Computed values

| Crystal | Symmetry | Case | Theory | Remark | Result | experiment |
|---|---|---|---|---|---|---|
| CoNiGe2(010) surface | Pmn2_1 | film 15.9 angstroms in thickness | AM05 | doubtful: it includes the strain energy of another functional's geometry | surface energy 2.5 J/m2 | - |
| LuB2C2 | P4/mbm | (100) surface, ending in half a plane of Lu over B | DFT-r2SCAN | - | tensile surface stress averaged over directions 0.2 N/m | - |
| NaIn3 | Pm-3m | neutral In monovacancy, 32 atoms/cell | r²SCAN+D3(BJ)-ATM | - | density of states within about 0.4 eV of the Fermi level 0.371 states/eV per atom | - |
| LaMg2Rh2 | P4/mbm | - | DFT-r2SCAN | - | interband ε2 (0.5 eV) 20; interband ε2 (0.75 eV) 16; interband ε2 (1 eV) 19; interband ε2 (1.25 eV) 24; interband ε2 (1.5 eV) 24; interband ε2 (2 eV) 22 | - |
| TiO2 | Fd-3m | - | DFT (LDA) | - | elastic Debye temperature 355.8 K | TiO2 (tetragonal): Debye temperature = 760 K (single crystal) |
| monazite-type SrSeO4 | - | - | AM05 | - | calculated least direct gap 3.80 eV | - |
| Na3AlS3 | P2_1/c | - | DFT-r2SCAN | - | shear modulus 12.3 GPa; Young's modulus 32.4 GPa; Poisson ratio 0.32; density 2.05 g/cm³; hydrostatic bulk modulus 28.9 GPa; universal anisotropy index 0.95 | - |
| IrPtAl2 | Cmme | - | DFT-r2SCAN | - | density of states within about 0.2 eV of the Fermi level 0.434 states/eV per atom | - |
| NOF | P2_12_12_1 | - | r²SCAN+D3(BJ) | doubtful: it relaxed to a cell whose proportions differ from the given one's by over 8% | bulk modulus 9 GPa | - |
| SrCaCdP2 | Cmc2_1 | - | r²SCAN+rVV10 | - | vibrational free energy (50 K) 32 meV/atom; vibrational free energy (100 K) 28 meV/atom; vibrational free energy (200 K) 9 meV/atom; vibrational free energy (298 K) -21 meV/atom; vibrational free energy (600 K) -155 meV/atom; vibrational free energy (1000 K) -391 meV/atom | - |
| YAg2BiSe4 | P2/m | - | DFT-r2SCAN | - | electron mass (along b) 0.14 m_e; electron mass (at 12° from [10−1]) 0.27 m_e; electron mass (at 14° from [101]) 0.33 m_e | - |
| C10H10ClNO3 | P-1 | - | DFT-HSE06 | - | calculated band gap 3.2 eV | - |
| AgIn2Ga | Amm2 | - | DFT-r2SCAN | - | states at the Fermi level per eV per atom of its element (Ag 4d) 0.060; states at the Fermi level per eV per atom of its element (In 5s) 0.13; states at the Fermi level per eV per atom of its element (In 5p) 0.31; states at the Fermi level per eV per atom of its element (Ga 4s) 0.086; states at the Fermi level per eV per atom of its element (Ga 4p) 0.36 | - |
| BaZnS2 | Pnma | p-type conduction | HSE06 + spin-orbit coupling | - | Seebeck coefficient at 300 K (doping 1e+18 per cm³) 515 μV/K; Seebeck coefficient at 300 K (doping 1e+19 per cm³) 319 μV/K; Seebeck coefficient at 300 K (doping 1e+20 per cm³) 143 μV/K; Seebeck coefficient at 300 K (doping 1e+21 per cm³) 39 μV/K | - |
| CoAg5 | P4/mmm | - | DFT-PBEsol | without LO-TO splitting | highest zone-center phonon 213 cm-1 | - |
| Ag4Au3In2 | P-1 | - | DFT-r2SCAN | - | mean Bader charge (Ag) 0.04 e; mean Bader charge (Au) -0.49 e; mean Bader charge (In) 0.65 e | - |
| CaSn2Te3 | Immm | - | r²SCAN+rVV10 shifted to the HSE06 gap | - | refractive index at long wavelengths 4.46; electronic permittivity 19.9; refractive index at 589 nm 4.27; birefringence at long wavelengths 1.024; birefringence at 589 nm 2.372; onset of direct absorption at 1 per μm 1.00 eV | - |
| double perovskite LiNd2OsO6 | - | - | DFT-r2SCAN | - | vibrational free energy (50 K) 62 meV/atom; vibrational free energy (100 K) 60 meV/atom; vibrational free energy (200 K) 50 meV/atom; vibrational free energy (298 K) 32 meV/atom; vibrational free energy (600 K) -59 meV/atom; vibrational free energy (1000 K) -237 meV/atom | - |
| In4As3P | P-43m | As_In + In_As antisite pair, charge: 0 | r²SCAN+rVV10 | - | energy to exchange two nearby atoms 3.01 eV | - |
| La3Au4Zn4 | Immm | - | DFT-r2SCAN | - | elastic constant (C11) 127 GPa; elastic constant (C12) 79.8 GPa; elastic constant (C13) 57.1 GPa; elastic constant (C22) 98.4 GPa; elastic constant (C23) 59.9 GPa; elastic constant (C33) 122 GPa | - |
| Tm6CoBi2(10-10) surface | P-62m | top layer Tm, then Bi | r²SCAN+rVV10 | - | surface energy 1.1 J/m2 | - |
| Bi2Ti4O11 | C2/c | Ti monovacancy, 8f (0.15, 0.26, 0.02) | r²SCAN with HSE06 band edges | further charges may be stable | emission width at 300 K (electron capture at charge +1) 0.74 eV | - |
| In2SbTe5 | P-3m1 | - | r²SCAN+rVV10 | - | density 5.96 g/cm³; energy above competing phases 40 meV/atom; cohesive energy 2.84 eV/atom | - |
| amorphous Si4O5N2 | - | In on Si's site, mean over sites, Fermi level at the valence band's top, against tetragonal In and Si | DFT-r2SCAN | the same calculation in HSE06 failed its lab check in oxides; a learned potential made the glass | formation energy (charge 0) 6.07 eV; formation energy (charge -1) 6.65 eV; formation energy (charge -2) 11.20 eV | - |
| La2ZnO4 | Pnma | p-type conduction | HSE06 + spin-orbit coupling | - | Seebeck coefficient at 600 K (doping 1e+18 per cm³) 776 μV/K; Seebeck coefficient at 600 K (doping 1e+19 per cm³) 577 μV/K; Seebeck coefficient at 600 K (doping 1e+20 per cm³) 380 μV/K; Seebeck coefficient at 600 K (doping 1e+21 per cm³) 189 μV/K | - |
| HoAgSe2 | I4_1md | - | DFT-r2SCAN | - | hole mass (in the ab plane) 0.34 m_e; hole mass (along c) 3.3 m_e | - |
| Co5Al6 | Immm | - | DFT-PBEsol | - | formation energy -0.6 eV/atom | - |
| Nb4AsP3 | C2 | - | PET-OMat-S (machine-learned potential) | - | lowest optical phonon at the zone centre (negative if imaginary) 144.2 cm⁻¹ | - |
| Ag2HfF6 | P-62m | electrons | HSE06 + spin-orbit coupling | - | Seebeck coefficient at 300 K (doping 1e+18 per cm³) -417 μV/K; Seebeck coefficient at 300 K (doping 1e+19 per cm³) -226 μV/K; Seebeck coefficient at 300 K (doping 1e+20 per cm³) -75 μV/K | - |
| C6H8N12Zn | P-1 | - | r²SCAN+rVV10 | - | electron mass (at 31° from [1−11]) 3.9 m_e; electron mass (at 15° from the normal to the ac plane) 9.1 m_e; electron mass (at 14° from c) 12 m_e | - |
| Fe5Co3 | Cmmm | - | DFT-r2SCAN | - | wavelength (dip in reflectance) 520 nm; reflectance (dip in reflectance) 51 % | - |
| Ti5O(AsO4)6 | P-31c | - | DFT-HSE06 | - | calculated band gap 4.7 eV | - |